First-principles data

| formula | symmetry | case | method | remark | result | experimental value |
|---|---|---|---|---|---|---|
| 4H-silicon carbide | - | Al–Cl defect pair (Al_Si–Cl_C) | HSE06 | shallow levels aren't counted | highest stable charge state q_max 2 e; lowest stable net charge -2 e | - |
| CuBr(110) (F-43m)/AlInAs2(112) (P-4m2) [zincblende (110)] stack, fit 2 | - | - | r²SCAN+rVV10 with HSE06 band edges | this method missed its lab check | valence band offset of CuBr with respect to AlInAs2 -0.50 eV; conduction band offset of CuBr with respect to AlInAs2 0.29 eV | - |
| AgMnOTe | P4/nmm | - | r2SCAN | - | EFG tensor eigenvalue V_zz for O -5.66 ×10²¹ V/m²; EFG asymmetry parameter η at the O site 0.00; size of the O NMR quadrupolar coupling C_Q 3.50 MHz; O NQR frequency ν_NQR (highest line) 1.05 MHz; EFG tensor eigenvalue V_zz for Te -24.8 ×10²¹ V/m²; EFG asymmetry parameter η at the Te site 0.00 | - |
| stibnite (antimony trisulfide) | - | - | r²SCAN+rVV10 | - | formation energy per atom -0.3 eV/atom | formation enthalpy -36 kcal/mol (298 K) |
| KZn2(BO3)Br2 | R32 | - | r2SCAN | - | net magnetic moment μ 0.0 μB per atom | - |
| AgPd2Zn | Fm-3m | on the lattice of MgPd2Zn | PBEsol | - | density of electronic states g(E) within roughly 0.2 eV on either side of the Fermi level 0.197 states/eV per atom; mean carrier speed at the Fermi energy 9.114 10⁵ m/s | - |
| BaAuSbSe3 | P21/m | (010)-oriented surface, 4.1 Å film | PBEsol | - | surface energy 0.3 J/m² | - |
| C16H13IN2S | P-1 | - | r²SCAN+rVV10 shifted to the HSE06 gap | - | index of refraction at 589 nm along a principal axis tilted 16° from a 1.66; refractive index n for 589 nm light polarised at 38° to the c axis 2.04; n (λ = 589 nm, E at 57° to b) 2.16 | - |
| BiCuTe2 | P2/m | - | r²SCAN+rVV10 | - | EFG tensor eigenvalue V_zz for Cu -0.62 ×10²¹ V/m²; EFG asymmetry parameter η at the Cu site 0.35; size of the Cu NMR quadrupolar coupling C_Q 3.30 MHz; Cu NQR frequency ν_NQR (highest line) 1.68 MHz | - |
| Na5CoO2Se | P4/mmm | - | r2SCAN | - | Néel transition temperature 11 K; T_ord (mean field) 29 K; Curie-Weiss temperature θ_CW -37 K; energy span of the magnon dispersion 7.5 meV; highest magnon speed 3.7 km s⁻¹ | - |
| RbNa2InBr6 | R3 | - | r²SCAN+rVV10 | - | hole eff. mass (ab plane) 10 m₀; effective mass of holes in the c direction 13 m₀ | - |
| SrCaHf2O6 | Pmc21 | - | r2SCAN | signs depend on the cell's orientation | second-order NLO tensor element d31 -0.24 pm/V; second-order NLO tensor element d33 -0.10 pm/V; second-order NLO tensor element d32 0.00 pm/V | - |
| YIrH3 | Cmcm | - | r2SCAN | - | reflectance at a wavelength of 450 nm 36 %; reflectance at a wavelength of 550 nm 47 %; reflectance at a wavelength of 633 nm 49 %; reflectance at a wavelength of 650 nm 50 % | - |
| C12H12FNO3 | P-1 | - | r²SCAN+rVV10 | - | formation energy per atom -0.3 eV/atom | - |
| Mn2PtGe | P4/mmm | -1.2% uniaxial strain along [100] | SevenNet-0 (machine-learned potential) | - | lowest zone-centre optic mode frequency (negative when imaginary) -68.37 cm⁻¹ | - |
| MgFeF5 | P21/c | - | r²SCAN+U | - | theoretical minimum direct band gap 3.83 eV | - |